Simulation summary

Within r²SCAN+U, CuNi$_4$O$_8$ [R$\bar{3}$m] is found to have an atomic volume of 10.2 Å3/atom.

LiBO2 [P21/c] was studied in r²SCAN+rVV10, where its incompressibility equals 68 GPa.

RbKCeTeO$_6$ [R3] was studied in HSE06, where its calculated E$_g$ (direct) equals 3.88 eV.

TiAlRu2 [P4/mmm] was studied in PBEsol, where its formation energy equals -0.73 eV atom⁻¹.

Within HSE06, K$_2$Ti$_3$O$_7$ [Aem2] is found to have a calculated band gap of 5.32 eV.

B1 lithium chloride was studied in PBEsol, where its electron band mass equals 0.46 m₀.

Within r²SCAN, GdCoB2 [Pnma] is found to have a density of 8.45 g/cm³ and a cohesion energy of 5.71 eV atom⁻¹.

LaTaON2 [I212121] was studied in r²SCAN+rVV10, where its net spin moment equals 0.00 Bohr magnetons per atom.

Within r²SCAN+rVV10, La3Tl5 [Cmcm] is found to have a largest intraband plasma frequency of 2.39 eV and an ω$_p$,max/ω$_p$,mid of 1.0.

lutetium oxide hydroxide [P2$_1$/m] was studied in PBE, where its atomic volume equals 10.7 Å3/atom.

Within PBEsol, mercury(II) telluride [F$\bar{4}$3m] is found to have an incompressibility of 43 GPa. In the lab, it shows a bulk modulus of 43 GPa (zincblende).

Within r²SCAN, Be$_2$AlF$_7$ [R$\bar{3}$m] is found to have an atomic volume of 13.7 Å3/atom.